DFT results

At the r2SCAN meta-GGA level, the 155Gd Mössbauer effect in CuRuGd (Imma, No. 74) shows an isomer shift against a source in SmPd3 (Gd) of 0.11 mm/s, a quadrupole coupling (Gd) of -0.87 mm/s, a field gradient Vzz (Gd) of -1.99 ×10²¹ V/m² and a field gradient's asymmetry (Gd) of 0.57. At the r2SCAN meta-GGA level, the 155Gd Mössbauer effect in CoFeGd2Si2 (P-4m2, No. 115) shows an isomer shift against a source in SmPd3 (Gd) of 0.36 mm/s, a quadrupole coupling (Gd) of -1.33 mm/s, a field gradient Vzz (Gd) of -3.03 ×10²¹ V/m² and a field gradient's asymmetry (Gd) of 0.71.